First-principles data

Formula; Symmetry; Theory; Result
ScNiSn; F-43m; DFT-r2SCAN; "volume of the unit cell 231.3 Å³; number of atoms in the cell 12"
TiWN2; #123; DFT-PBE; volume of the unit cell (4 atoms) 39.75 Å³
palladium monosilicide (PdSi); #194; DFT-r2SCAN; "unit cell volume (Z = 2) 62.52 Å³; volume per atom 15.63 Å³"
NiFe; #221; LAK; unit cell volume (Z = 1) 24.23 Å³
InGaAl2P2Sb2; P2; DFT-HSE06; "unit-cell volume 206.6 Å³; number of formula units Z 1; volume per atom 25.82 Å³"
GaScN2; P-3m1; HSE06+D3; "cell volume (8 atoms) 96.31 Å³; volume per atom 12.04 Å³"
ScPt2Sn; P63/mmc; DFT-PBEsol; cell volume (8 atoms) 146.6 Å³
Pb3PtS8; #166; PET-MAD-S 1.6 (machine-learned potential); "volume of the unit cell (hexagonal axes) 908.7 Å³; number of atoms in the cell 36"
Sn7W8TcO32; #5; DFT-r2SCAN; volume of the conventional unit cell (Z = 2) 1316 Å³
PtAu2; #164; EAM (force field); unit-cell volume (3 atoms) 49.18 Å³
CuPSe; #60; DFT-r2SCAN; "unit-cell volume 463.7 Å³; number of formula units Z 8; volume per atom 19.32 Å³"
MoAlN2; #123; DFT-PBEsol; "cell volume V 37.48 Å³; number of atoms in the cell 4"
VNbO5; #12; MACE-MPA-0+D3(BJ) (machine-learned potential); unit-cell volume (28 atoms) 378.7 Å³
Lu4N2Te2Se; #12; DFT-r2SCAN; volume of the conventional unit cell (Z = 2) 420.4 Å³
NbRh2Pd; #123; r2SCAN-L; unit cell volume (4 atoms) 59.93 Å³
BaCuPbO4; #107; DFT-PBEsol; "volume of the unit cell 192.2 Å³; number of atoms in the cell 14"
Rb3Au3Sb2; R-3m; HSEsol; "unit cell volume (hexagonal axes) 782.9 Å³; number of atoms in the cell 24; volume per atom 32.62 Å³"
Hf2Mo2CN3; #123; SevenNet-0 (machine-learned potential); "cell volume V (Z = 1) 87.98 Å³; volume per atom 11.00 Å³"
ScInNb2S4Se4; #8; r2SCAN+rVV10; volume of the unit cell (Z = 2) 555.3 Å³
RuCoNi2Si8; #160; PET-MAD-S 1.6 (machine-learned potential); "unit cell volume (hexagonal axes, 36 atoms) 480.0 Å³; volume per atom 13.33 Å³"
NbCoGe; Pnma; DFT-PBEsol; cell volume (Z = 4) 164.8 Å³
Pb2HfTiO6; #160; DFT-PBE; unit cell volume (hexagonal axes, 30 atoms) 409.0 Å³
WNb2SnS8; #12; DFT-PBE; "volume of the unit cell (24 atoms) 524.7 Å³; volume per atom 21.86 Å³"
Li4SrP2; #166; DFT-r2SCAN; "cell volume V (hexagonal axes) 374.2 Å³; number of atoms in the cell 21"
RhTeCl; #12; SevenNet-l3i5+D3(BJ) (machine-learned potential); "unit cell volume 269.5 Å³; number of atoms in the cell 12"
SrZn2Ga6; P4/mmm; DFT-r2SCAN; volume of the unit cell (9 atoms) 175.6 Å³
TaSiC2; #186; DFT-PBE; conventional cell volume (Z = 2) 99.75 Å³
Si5Te8I2Br2; #1; r2SCAN+D4; "unit cell volume (17 atoms) 626.8 Å³; volume per atom 36.87 Å³"
Mg3Cu2O5; #139; PBEsol+U; "cell volume (Z = 2) 183.0 Å³; volume per atom 9.148 Å³"
Ag2CuIn; #123; DFT-HSE06; cell volume (4 atoms) 69.10 Å³
Hf5TiMo2C4N4; #5; DFT-PBEsol; "cell volume V 357.3 Å³; number of atoms in the cell 32"
Ca2SnS3; #164; MS1; "unit-cell volume 145.9 Å³; number of atoms in the cell 6"